Crystal, Space group, Functional, Result
Cu6BaGe2, #123, DFT (r2SCAN), E_hull 68 meV per atom; cohesive energy 3.83 eV atom⁻¹; density of states at the Fermi energy 0.38 per eV per atom; unrenormalized Sommerfeld coefficient γ0 8.01 mJ/(mol K²); crystal density 7.18 g/cm^3
Ca3TeSe2, #164, r²SCAN+rVV10, heat capacity Cv at 50 K 49.8 J/(mol K); heat capacity Cv at 100 K 104.4 J/(mol K); heat capacity Cv at 200 K 135.6 J/(mol K); heat capacity Cv at 298 K 142.8 J/(mol K); heat capacity Cv at 600 K 148.2 J/(mol K); heat capacity Cv at 1000 K 148.8 J/(mol K)
NiCo2Ti3, #164, DFT (r2SCAN), E_hull 34 meV per atom; cohesive energy 5.06 eV atom⁻¹; density of states at the Fermi energy 0.66 per eV per atom; unrenormalized Sommerfeld coefficient γ0 9.36 mJ/(mol K²); crystal density 6.61 g/cm^3
CuMgYP2, #156, DFT (r2SCAN), heat capacity Cv at 50 K 27.5 J/(mol K); heat capacity Cv at 100 K 65.0 J/(mol K); heat capacity Cv at 200 K 101.0 J/(mol K); heat capacity Cv at 298 K 112.5 J/(mol K); heat capacity Cv at 600 K 121.5 J/(mol K); heat capacity Cv at 1000 K 123.5 J/(mol K)
Y2Ru2Si2B, C2/m, DFT (r2SCAN), E_hull 0.0 meV per atom; cohesive energy 6.09 eV atom⁻¹; density of states at the Fermi energy 0.35 per eV per atom; unrenormalized Sommerfeld coefficient γ0 5.81 mJ/(mol K²); crystal density 6.16 g/cm^3
GaCuTi6, #123, "a learned potential, harmonic, on a structure that the potential relaxed and DFT didn't", edge ratio ν_high/ν_low of the lowest-lying vibrational band gap predicted by an ML potential (1 for a gapless spectrum) 1; zero-point vibrational energy (ZPVE) from a machine-learning interatomic potential 34.9 meV per atom; harmonic lattice entropy at 298 K from ML force field phonons 238.4 J/(mol K)
Ti4SbPN2, P-6m2, DFT (r2SCAN), E_hull 137 meV per atom; cohesive energy 5.62 eV atom⁻¹; density of states at the Fermi energy 0.64 per eV per atom; unrenormalized Sommerfeld coefficient γ0 12.16 mJ/(mol K²); crystal density 5.81 g/cm^3; formation energy per atom including spin-orbit coupling -1.341 eV atom⁻¹
In3CuIr2La3, #189, DFT (r2SCAN), E_hull 0.0 meV per atom; cohesive energy 4.81 eV atom⁻¹; density of states at the Fermi energy 0.64 per eV per atom; unrenormalized Sommerfeld coefficient γ0 13.59 mJ/(mol K²); crystal density 9.65 g/cm^3; formation energy per atom including spin-orbit coupling -0.676 eV atom⁻¹